First-principles data

Q: What does r2SCAN+rVV10 give for ordered Ba0.75Sr0.25S (P4/mmm)?
A: The bulk modulus K is 48 GPa.

Q: What does r2SCAN+rVV10 give for Ba11Nb6S28 (P1)?
A: The single-crystal elastic constant C44 is 14.2 GPa, the single-crystal elastic constant C55 is 12.9 GPa, the single-crystal elastic constant C66 is 19.1 GPa, the single-crystal elastic constant C14 is 2.2 GPa, the single-crystal elastic constant C15 is -2.6 GPa and the single-crystal elastic constant C16 is 2.0 GPa.

Q: What does DFT (r2SCAN) give for a Sc2AsS(10-14) slab (R-3m) (outermost layer Sc2AsS, subsurface Sc2AsS)?
A: The work function φ is 3.25 eV.

Q: What does DFT (r2SCAN) give for filled skutterudite CeFe4P12 (Im-3) (at 300 kelvin)?
A: The lattice thermal conductivity κ_pure of isotopically pure material is 21 W m⁻¹ K⁻¹, the CV/V is 2.48 MJ/(m³ K), the heat-capacity-weighted anharmonic phonon linewidth as a percentage of frequency is 0.28 and the third-order force as a percentage of the second-order force for classical thermal displacements is 12.

Q: What does r2SCAN+rVV10 with HSE06 band edges give for a film of Na2S5(110) on BaSnO3(110)?
A: The valence band step from the substrate to the film is 1.79 eV and the conduction band step from the substrate to the film is 1.99 eV.

Q: What does r2SCAN+U+rVV10 and HSE06 give for RbVBr3 (P6_3/mmc)?
A: The highest polar LO phonon frequency is 261 cm^-1.

Q: What does r2SCAN + spin-orbit coupling give for C12H16N6O2 (C2/c)?
A: The Eg (r2SCAN+SOC) is 3.14 eV.

Task: estimate the DFT (r2SCAN) result for Hf4NiIr3 (I4/mmm).
Answer: spectral width of the hyperbolic regime 0.00 eV and ⟨ε2^inter⟩ (800–2500 nm) 38

Task: estimate the DFT (r2SCAN) result for a Pb_In center in CuInTe2 (copper indium telluride) (I-42d) (1 of 8 replaced) (remark: doubtful: the k-mesh, or the interpolation on it, may be too coarse).
Answer: unit-cell edge length a 6.294 angstrom and lattice constant c 12.43 angstrom

Q: What does r2SCAN+SOC give for CsRbTeF6 (P3) (biaxial ε∥ = +1%, (0001) plane)?
A: The calculated Eg^dir is 5.185 eV.

Task: estimate the DFT (r2SCAN) result for Sr5(O2)(PO4)3 (P6_3/m).
Answer: average QTAIM charge of Sr 1.68 e, average QTAIM charge of P 3.86 e and average QTAIM charge of O -1.43 e

Q: What does DFT (r2SCAN) give for Sr2Ca5Ag2 (Cmce)?
A: The electric field gradient Vzz at Sr is -1.72 ×10²¹ V/m², the magnitude of the Sr quadrupole coupling constant is 12.7 MHz, the highest Sr NQR frequency is 2.11 MHz and the electric field gradient Vzz at Ag is -4.03 ×10²¹ V/m².

Q: What does r2SCAN+U+rVV10 give for C12H16I3KMnO15 (P1)?
A: The ratio of bulk to shear moduli (K/G) is 2.49, the compressional wave velocity is 3.61 km s⁻¹, the speed of sound (transverse waves) is 1.85 km s⁻¹, the average elastic wave velocity vm is 2.07 km s⁻¹, the ΘD is 272 K and the minimum lattice thermal conductivity is 0.79 W m⁻¹ K⁻¹.

Q: What does DFT (r2SCAN) give for Ba4ZrO6 (R-3c) (at 600 K)?
A: The third-order force as a percentage of the second-order force for classical thermal displacements is 23, the 100 × τ_4ph⁻¹/τ_total⁻¹ for heat-carrying modes is 18 and the percentage of lattice thermal conductivity from wave-like tunnelling is 40.

Task: estimate the DFT (r2SCAN) result for SrAgGe (Imm2).
Answer: bare conduction-electron plasma energy Ep 2.64 eV, smallest principal Drude plasma energy ħω_p 2.50 eV, energy of the lowest-lying plasmon 12.09 eV, solar energy absorption of an opaque layer 54 %, daylight transmittance of a 10 nm film 19 % and spectral width of the hyperbolic regime 0.00 eV

Task: estimate the r2SCAN + spin-orbit coupling result for conduction electrons in Zn4InAs3 (R-3m) (remark: The undoped crystal's own electrons and holes change the coefficient by 10 μV/K or more up to 10²¹ per cm³ at 300 K, up to 10²¹ at 600 K and up to 10²¹ at 900 K, and the second set's often at heavier doping and lower temperature too. Those values hang on the overlap, and on giving electrons and holes the same relaxation time. r2SCAN can close a real gap. HSE06 gives these bands no gap).
Answer: highest power factor normalised by the relaxation time at 300 K 1.4 ×10¹⁰ W/(m K² s), highest power factor normalised by the relaxation time at 600 K 5.9 ×10¹⁰ W/(m K² s) and highest power factor normalised by the relaxation time at 900 K 13 ×10¹⁰ W/(m K² s)